Computed values

With r2SCAN, we obtain for ScNbO4 (C2/m) a volumetric mass density of 3.69 g/cm^3 and a cohesive energy Ec of 6.79 eV/atom. With PBEsol, we obtain for Ta2Nb3 (R-3m) a volumetric mass density of 12.11 g/cm^3, a nearest-neighbor distance averaged over all atoms of 2.803 Å, an a of 4.635 Å, a c-axis lattice parameter of 14.16 Å and a mean bond length between the Nb site and its 8 nearest neighbours of 2.827 Å. With r2SCAN, we obtain for TlNbO3 (R-3) a volumetric mass density of 6.53 g/cm^3, an energy relative to the most stable decomposition products of -30 meV/atom and a cohesive energy Ec of 5.73 eV/atom. Calculations on RbAuCl3 (C2/m) with r2SCAN+rVV10 yield a volumetric mass density of 4.59 g/cm^3, an energy relative to the most stable decomposition products of -1 meV/atom and a cohesive energy Ec of 2.97 eV/atom. Calculations on KLaO2 (R-3m) with r2SCAN yield a volumetric mass density of 4.69 g/cm^3 and a cohesive energy Ec of 5.48 eV/atom. In experiments on KLaO2 (R-3m), the density is 4.72 g/cm³ (α-NaFeO2 type, X-ray density). Calculations on ZrInN2 (P4/mmm) with PBEsol yield a volumetric mass density of 7.815 g/cm^3, a nearest-neighbor distance averaged over all atoms of 2.297 Å, an average distance from Zr to its 6 nearest neighbors of 2.317 Å and an average distance from In to its 6 nearest neighbors of 2.317 Å. Calculations on LaNi2P2 (I4/mmm) with r2SCAN yield a volumetric mass density of 6.60 g/cm^3, an energy relative to the most stable decomposition products of 14 meV/atom, a cohesive energy Ec of 5.06 eV/atom and a total DOS at the Fermi energy of 0.61 per eV per atom. With r2SCAN, we obtain for K2Zn3O4 (C2/c) a volumetric mass density of 4.30 g/cm^3, an energy relative to the most stable decomposition products of -17 meV/atom and a cohesive energy Ec of 3.53 eV/atom. With r2SCAN+rVV10, we obtain for K2Ti5O8N2 (Cm) a volumetric mass density of 3.81 g/cm^3, an energy relative to the most stable decomposition products of 27 meV/atom and a cohesive energy Ec of 6.28 eV/atom. Calculations on Pr2CoAlO6 (C2/m) (nonmagnetic calculation) with r2SCAN yield a volumetric mass density of 7.16 g/cm^3. Calculations on Li3Sr2I7 (C2/m) with r2SCAN+rVV10 yield a volumetric mass density of 4.58 g/cm^3, an energy relative to the most stable decomposition products of -3 meV/atom and a cohesive energy Ec of 3.24 eV/atom. With r2SCAN+rVV10, we obtain for Cs2KP7 (Cm) a volumetric mass density of 2.65 g/cm^3, an energy relative to the most stable decomposition products of 55 meV/atom and a cohesive energy Ec of 3.21 eV/atom.